Simulation summary

According to r2SCAN, AlNbO$_4$ in P2/c, no. 13 has a vibrational entropy S$_{vib}$ at T = 50 K of 2.4 J/(mol K), a vibrational entropy S$_{vib}$ at T = 100 K of 13.8 J/(mol K), a vibrational entropy S$_{vib}$ at T = 200 K of 49.2 J/(mol K), a vibrational entropy S$_{vib}$ at T = 298 K of 85.2 J/(mol K), a vibrational entropy S$_{vib}$ at T = 600 K of 170.4 J/(mol K) and a vibrational entropy S$_{vib}$ at T = 1000 K of 242.4 J/(mol K).

At the r2SCAN level, BaY$_2$Si$_3$O$_{10}$ in P2$_1$/m, no. 11 shows a vibrational entropy S$_{vib}$ at T = 50 K of 22 J/(mol K), a vibrational entropy S$_{vib}$ at T = 100 K of 77 J/(mol K), a vibrational entropy S$_{vib}$ at T = 200 K of 192 J/(mol K), a vibrational entropy S$_{vib}$ at T = 298 K of 290 J/(mol K), a vibrational entropy S$_{vib}$ at T = 600 K of 512 J/(mol K) and a vibrational entropy S$_{vib}$ at T = 1000 K of 699 J/(mol K).

At the r2SCAN+rVV10 level, UH4C8O6 in P-1 shows a vibrational entropy S$_{vib}$ at T = 50 K of 32 J/(mol K), a vibrational entropy S$_{vib}$ at T = 100 K of 84 J/(mol K), a vibrational entropy S$_{vib}$ at T = 200 K of 177 J/(mol K), a vibrational entropy S$_{vib}$ at T = 298 K of 253 J/(mol K), a vibrational entropy S$_{vib}$ at T = 600 K of 448 J/(mol K) and a vibrational entropy S$_{vib}$ at T = 1000 K of 636 J/(mol K).

At the r2SCAN+rVV10 level, NbF$_4$ in I4/mmm, no. 139 shows a vibrational entropy S$_{vib}$ at T = 50 K of 11.5 J/(mol K), a vibrational entropy S$_{vib}$ at T = 100 K of 40.0 J/(mol K), a vibrational entropy S$_{vib}$ at T = 200 K of 91.0 J/(mol K), a vibrational entropy S$_{vib}$ at T = 298 K of 129.5 J/(mol K), a vibrational entropy S$_{vib}$ at T = 600 K of 207.5 J/(mol K) and a vibrational entropy S$_{vib}$ at T = 1000 K of 269.0 J/(mol K).